Within HSE, orthorhombic zinc gallium oxide in Cmcm (keeping the ZnAl2O4 lattice) is found to have a calculated band gap of 4.6 eV.

Within DD-r2SCANH, Rb2Mg2AsSb in P4mm is found to have a calculated band gap of 2.1 eV.

trigonal Sr2PbS3 in P-3m1 was studied in TASK, where its calculated band gap equals 3.4 eV.

Within HSE03, tetragonal CoPtAg2Al4 in P4mm is found to have a calculated band gap of 0.0 eV.

Within HSE, monoclinic CsTlF2 in C2/m is found to have a calculated band gap of 4.7 eV.

Within vdW-DF-cx, the (11-20) surface of CoPt2Ni in R-3m (6.7 Å film) is found to have a calculated band gap of 0.0 eV.

monoclinic Ba4Rh3C5 in C2/m was studied in r²SCAN, where its calculated band gap equals 0.0 eV.

orthorhombic Ti3C2N in Immm was studied in r²SCAN, where its calculated band gap equals 0.0 eV.

triclinic Ag2HgSiSe3S in P1 was studied in DD-r2SCANH with spin-orbit coupling, where its calculated band gap equals 1.8 eV.

Au15AgSn4 in P4/mmm was studied in GGA-PBEsol, where its calculated band gap equals 0.0 eV.

hexagonal La2AuHgSi2 in P-6m2 was studied in HSE, where its calculated band gap equals 0.0 eV.

Within HSE, tetragonal FrKPo4 in P4/mmm is found to have a calculated band gap of 0.0 eV.

Within HSE, triclinic K2Fe2SeS3 in P1 is found to have a calculated band gap of 2.3 eV.

Within HSE, CaAmV2O8 in I-4m2 is found to have a calculated band gap of 2.2 eV.

monoclinic K2WO2F4 in C2/m was studied in HSE, where its calculated band gap equals 4.3 eV.

orthorhombic MnPd6Au3 in Pbam was studied in r²SCAN, where its calculated band gap equals 0.0 eV.

Within PBEsol+DMFT, tetragonal Fe3Al4 in I4/mmm is found to have a calculated band gap of 0.0 eV.

cubic WPt7 in Fm-3m was studied in HSE12s, where its calculated band gap equals 0.0 eV.

Within Hartree-Fock, BiSb3S2Se2Te2 in Pm (-3.6% uniaxial strain along [100], other dimensions held) is found to have a calculated band gap of 4.4 eV.

Within GGA-PBEsol, monoclinic Sn2Si3 in Cm is found to have a calculated band gap of 0.0 eV.

In2MnZnF6 in Fm-3m was studied in HSE, where its calculated band gap equals 3.7 eV.

tetragonal Sc2ZnAl9 in P4/mmm was studied in r²SCAN, where its calculated band gap equals 0.0 eV.

Within r²SCAN, trigonal Na2ThP2 in P-3m1 is found to have a calculated band gap of 1.7 eV.

Within HSE, trigonal terbium oxide selenide in P-3m1 (remark: 4f levels left out) is found to have a calculated band gap of 3.1 eV.

Within HSE, triclinic MnIn2VCl6 in P-1 is found to have a calculated band gap of 3.3 eV.

Within HSE, AgCuMgSiTe3Se in P1 is found to have a calculated band gap of 1.8 eV.

3C-SiC in F-43m was studied in HSE, where its calculated band gap equals 2.3 eV. Measurements on it find a band gap of 2.2 eV (3C, 298 K).

hexagonal Nb4AuC2O in P-6m2 was studied in r²SCAN, where its calculated band gap equals 0.0 eV.

anti-ReO3 tricopper nitride was studied in revPBE+D3, where its calculated band gap equals 0.1 eV. Experimentally, it has a band gap of 1.75 eV.

Within HSE, cubic PtAsS in P213 is found to have a calculated band gap of 0.0 eV.

rhombohedral RbK2Cu3P2 in R-3m was studied in r²SCAN, where its calculated band gap equals 1.5 eV.

orthorhombic RbNiH in Cmcm was studied in r²SCAN, where its calculated band gap equals 0.0 eV.